Computed values

NaTi₈O₁₃ (space group P1)
functional: r2SCAN+U
theoretical min. direct gap: 0.90 eV

As₂SeS₂ (space group P2₁/c), n-type carriers
functional: HSE06 + spin-orbit coupling
absolute Seebeck coefficient S(T = 300 K) at doping level N = 1e+18 cm⁻³: -446 uV/K
absolute Seebeck coefficient S(T = 300 K) at doping level N = 1e+19 cm⁻³: -252 uV/K
absolute Seebeck coefficient S(T = 300 K) at doping level N = 1e+20 cm⁻³: -90 uV/K
absolute Seebeck coefficient S(T = 300 K) at doping level N = 1e+21 cm⁻³: -9 uV/K

WV2 (space group Fd-3m), on the lattice of TaV2
functional: LAK
density of states within about 0.2 eV of the Fermi energy: 0.496 states/eV per atom

Fm-3m NaF(100) on Pm-3m SrZrO3(100)
functional: r2SCAN+rVV10 with HSE06 band edges
E_v(film) - E_v(substrate): -3.12 eV
E_c(film) - E_c(substrate): 0.867 eV

AgBSe₂ (space group I-42d), n-type carriers
functional: r2SCAN + spin-orbit coupling
highest power factor normalised by the relaxation time at room temperature with a Seebeck coefficient of magnitude no less than 100 microvolts per K: 4.1 ×10¹⁰ W/(m K² s)
highest power factor normalised by the relaxation time at 600 K with a Seebeck coefficient of magnitude no less than 100 microvolts per K: 39 ×10¹⁰ W/(m K² s)

AgAl₅Se₈ (space group C2)
functional: r²SCAN
elastic modulus c46: 0.1 GPa

FeCo₂Rh (space group I-4m2)
functional: v2-sregTM
theoretical band-gap energy: 0.00 eV

Ti₄NiGe₃ (space group I4/mcm)
functional: r²SCAN
Ti-site V_zz: -1.04 ×10²¹ V/m²
η of the EFG at Ti: 0.53
magnitude of C_Q(Ti): 6.21 MHz
highest Ti NQR frequency: 1.29 MHz
Ni-site V_zz: -2.66 ×10²¹ V/m²
η of the EFG at Ni: 0.00